TlSrTeI in R3m was studied in DFT-r2SCAN, where its r2SCAN band gap without spin-orbit coupling equals 2.70 eV.